Li4P2PdS8 in P-1, triclinic was studied in DFT-r2SCAN, where its P-site Vzz equals 2.55 ×10²¹ V/m² and its EFG asymmetry parameter η at the P site equals 0.36.

Within r2SCAN+rVV10, the (10-1) surface of Sr6Se5S in C2/m (ending in Sr6Se5S over Sr6Se5S) is found to have a surface energy σ of 0.52 J/m2.

Within DFT-r2SCAN, Ge2IrLaZn in I-4m2, tetragonal is found to have a reflectivity for light of wavelength 450 nm of 50 %, a reflectivity for light of wavelength 550 nm of 50 %, a reflectivity for light of wavelength 633 nm of 50 % and a reflectivity for light of wavelength 650 nm of 51 %.

Within DFT-HSE06, interstitial Na (Na_{i}) diffusion in TeZn (charge state +1) (remark: this method missed its lab check) is found to have a three-dimensional diffusion barrier of 0.90 eV.

Within HSE06 + SOC, positive charge carriers (holes) in BeMgSe2 in I-42d, tetragonal is found to have a Seebeck coefficient at 600 K and a carrier concentration of 1e+18 cm⁻³ of 640 μV/K, a Seebeck coefficient at 600 K and a carrier concentration of 1e+19 cm⁻³ of 443 μV/K, a Seebeck coefficient at 600 K and a carrier concentration of 1e+20 cm⁻³ of 254 μV/K and a Seebeck coefficient at 600 K and a carrier concentration of 1e+21 cm⁻³ of 105 μV/K.

Within r2SCAN+rVV10, Bi2K2Rb2Zn in R-3m, rhombohedral is found to have a Rb-site Vzz of 5.03 ×10²¹ V/m², an EFG asymmetry parameter η at the Rb site of 0.00, an unsigned quadrupole coupling constant (QCC) of Rb of 16.2 MHz, a max. NQR freq. (Rb) of 8.12 MHz, a K-site Vzz of 0.52 ×10²¹ V/m² and an EFG asymmetry parameter η at the K site of 0.00.

Within DFT-r2SCAN, Ba2La2MgO12Ti3 in R-3m, rhombohedral is found to have a ⟨V_Bader⟩(Ba) of 20.4 Å3, a ⟨V_Bader⟩(La) of 18.0 Å3, a ⟨V_Bader⟩(Mg) of 4.2 Å3, a ⟨V_Bader⟩(Ti) of 6.7 Å3 and a ⟨V_Bader⟩(O) of 12.3 Å3.

Within r2SCAN+rVV10, the InGaAs2 (100) (P-4m2) [zincblende (110)]/CdSe (110) (F-43m) interface is found to have a work of separation per unit interface area of 1.17 J/m2, a shortest interatomic distance across the interface of 2.49 Å and a potential step due to the interface dipole of -0.03 eV.

CaYNi4 in F-43m was studied in DFT-r2SCAN, where its stiffness coefficient c11 equals 159 GPa, its stiffness coefficient c12 equals 93.0 GPa and its stiffness coefficient c44 equals 52.9 GPa.

zinc-blende SZn in F-43m, cubic (under +1.5% shear between [110] and [001]) was studied in DFT (LDA), where its E(ε) − E(0) equals 0.617 meV per atom and its shear stress τ equals 0.715 GPa.

Within r2SCAN+U, FeMg3O4 in C2/m, monoclinic is found to have a Néel temperature of 20 K, a MFA critical temperature Tc of 43 K, a Curie-Weiss temperature θCW of -54 K, a bandwidth of spin-wave excitations of 5.6 meV, a max. magnon speed of 2.6 km/s and a magnon velocity (minimum) of 0.34 km/s.

Within r2SCAN+rVV10, CdP4Zn in P41, tetragonal is found to have a mean atomic volume of 21.2 Å³ per atom.

In2O3–Al2O3–ZnO–SnO2 glass (42.1 mol% In2O3, 16.7 mol% Al2O3, 25.4 mol% ZnO, 15.9 mol% SnO2) was studied in r2SCAN+rVV10 (remark: a learned potential made the glass), where its Cahill-Pohl minimum thermal conductivity at 300 K equals 0.97 W/(m·K), its high-temperature minimum thermal conductivity (Cahill model) equals 1.1 W/(m·K), its longitudinal sound speed cL equals 5.25 km/s and its transverse speed of sound equals 2.65 km/s.

Within DFT-r2SCAN, the (001) surface of NiPdSi2 in Pmc21 (ending in Si over NiPd) is found to have a mean surface excess energy per unit area of 1.93 J/m2 and a mean tensile surface stress averaged over in-plane directions of 1.8 N/m.

AlLa14Sn in P4/mmm, tetragonal was studied in DFT-r2SCAN, where its ΔHf equals -0.18 eV per atom.

AcB2F10H in P21/m, monoclinic was studied in DFT-r2SCAN, where its incompressibility equals 31 GPa.

Within DFT-HSE06, Cl10Mn3Tl4 in I4/mmm, tetragonal is found to have a magnitude of the largest Mn magnetic moment within atomic spheres of 4.43 μB.

InRhRuSn in Pmmm, orthorhombic was studied in DFT-r2SCAN, where its Ru-site Vzz equals -2.61 ×10²¹ V/m², its EFG asymmetry parameter η at the Ru site equals 0.82, its unsigned quadrupole coupling constant (QCC) of Ru equals 29.0 MHz, its max. NQR freq. (Ru) equals 7.90 MHz, its Rh-site Vzz equals 1.55 ×10²¹ V/m² and its EFG asymmetry parameter η at the Rh site equals 0.58.

P-43m Cu3VSe4(110) on P42/mnm SnO2(100) was studied in r2SCAN+rVV10, where its work of separation per unit area equals 0.769 J/m2, its shortest interatomic distance across the interface equals 1.90 Å and its interfacial dipole shift equals -1.42 eV.

F6GaInMg in P312, trigonal (at T = 300 K) was studied in DFT-r2SCAN, where its lattice thermal conductivity κL in the a direction equals 1.4 W/(m·K), its phonon thermal conductivity along b equals 1.4 W/(m·K) and its κL along c equals 0.42 W/(m·K).

Within r2SCAN+rVV10, K2PbNpSe4 in P2/m is found to have a ΔHf of -1.40 eV per atom.

Au2CaIn in Fm-3m, cubic was studied in DFT-r2SCAN, where its interband part of Im ε(ω) at a photon energy of 3 eV equals 2.5 and its interband part of Im ε(ω) at a photon energy of 5 eV equals 6.3.

BiLa4S2Sb in P2/m, monoclinic was studied in r2SCAN+rVV10, where its occupied S 3p band centre relative to EF equals -4.47 eV.

Within DFT-r2SCAN, Hf3Ni8Ga in R3m is found to have a resistivity–mean free path product along the worst axis of 18.7 ×10⁻¹⁶ Ω m² and a current spin polarisation P of 4 %.